Calculated properties

Cs2YNpS4 (#10) by r2SCAN+rVV10 → electron mass (at 9° from a) 0.46 m_e, electron mass (along b) 0.48 m_e, electron mass (at 9° from the normal to the ab plane) 0.62 m_e
Ag3TaTe2Se2 (#35) by r2SCAN+rVV10 and r2SCAN → electron Frohlich coupling 0.319, electron polaron binding 5.8 meV, electron polaron mass 1.1 m_e, hole Frohlich coupling 0.221, hole polaron binding 4.0 meV, hole polaron mass 0.51 m_e
Sr7Y6SF30 (#148) by r²SCAN → energy above hull 0.0 meV/atom, cohesive energy 5.84 eV/atom, density 4.90 g/cm³
Dion–Jacobson layered perovskite CsBiNb2O7 by r²SCAN → refractive indices for light polarised (along a) 2.003, refractive indices for light polarised (along b) 2.189, refractive indices for light polarised (along c) 2.164
Li4GeSe4 (#63) by r2SCAN shifted to the HSE06 gap → theoretical onset above band gap 0.42 eV, onset of direct absorption at 10 per μm 3.38 eV, direct absorption at 589 nm 0.00 per μm, efficiency of an ideal solar cell 0.5 μm thick by direct absorption 7.2 %
Cu6SnWSe8 (#216), N_Se, site 16e at 0.88 0.88 0.88, in the growth that favours it most by r2SCAN with HSE06 band edges → formation energy with Fermi level in mid gap 2.02 eV
GaSb2Se (#12), started as C2/m by HSE06 → theoretical smallest direct gap 0.923 eV
ordered Ba0.75Ca0.25Zn2 (#156) by r²SCAN → nearest neighbours (Zn–Zn) 2.63 Å, nearest neighbours (Ca–Zn) 3.20 Å, nearest neighbours (Ba–Zn) 3.30 Å
SnGeO3 (R-3) by G0W0 with the Bethe-Salpeter equation (from r2SCAN) → energy of the lowest direct exciton by G0W0 and the Bethe-Salpeter equation 4.17 eV, theoretical binding energy of the exciton that the optical gap counts 0.51 eV
MgHgSe2 (I-42d) by r²SCAN → formation energy -0.85 eV per atom
AgZnNi2F8 (#12) by r2SCAN+U → net magnetic moment 0.00 μB per atom
Y2AgAu4Ga3 (P-4m2) by r²SCAN → volume 20.0 Å³ per atom
BaSrAu (I4mm) by r2SCAN+rVV10 → permittivity at 633 nm (ε1) -8.3, permittivity at 633 nm (ε2) 9.8
CoSi2 (Fm-3m), V migration by the vacancy mechanism, fluorite-type, on Co's site, paired with a vacancy of Co by r²SCAN (remark: The search reached its limit of time before it had tried every likely hop, so a lower path is likelier than usual) → migration barrier (in all three dimensions) 2.83 eV, top of the highest hop in which the guest moves 2.41 eV
LiCuIrO4 (#74) by r²SCAN → density 7.04 g/cm³, energy above competing phases 30 meV/atom, cohesive energy 4.53 eV/atom, states at Fermi level 0.25 per eV per atom
Hf2ZrGeO8 (#121) by r²SCAN → rms displacement along one axis at 0 K (Hf) 0.029 Å, rms displacement along one axis at 0 K (Zr) 0.032 Å, rms displacement along one axis at 0 K (Ge) 0.033 Å, rms displacement along one axis at 0 K (O) 0.054 Å
MnPtTeO6 (#163) by r2SCAN+U → log moment slope with log volume 0.08, hydrostatic bulk modulus 121 GPa
ordered Mg0.25Cd0.75Te (#38) by r2SCAN+rVV10 → density 5.28 g/cm³, energy above competing phases 2 meV/atom, cohesive energy 2.62 eV/atom
BaSn2AsN (Pc) by r²SCAN → volume 29.0 Å³ per atom
Ba3(PSe4)(PO4) (P-1) by r2SCAN + spin-orbit coupling → undoped Seebeck coefficient with scattering by density of states (900 K) -309 μV/K
Mg6V2O9 (P-31m) by HSE06 (remark: the magnetic order is undecided) → largest atomic moment 1.51 μB, magnetisation 0.00 T, lead of parallel spins over the best other order -65 meV per magnetic atom
LaNb2O6 (Pmma) by r2SCANh → net magnetic moment 0.06 μB per atom
ScHfTe4 (#10), Ti_Hf, 1 in 4 by optB88-vdW → density of states within about 0.4 eV of the Fermi level 0.400 states/eV per atom
BaSr2Ge3S9 (#2) by r2SCAN + spin-orbit coupling → valence spin splitting 0.00 meV, valence spin splitting coefficient α 0.00 eV Å, conduction spin splitting 0.00 meV, conduction spin splitting coefficient α 0.00 eV Å